Calculated properties

When Sr₂NdMn₂O₇ (space group I4/mmm) is calculated with r²SCAN, the shear modulus is 90 GPa and the Young modulus is 228 GPa.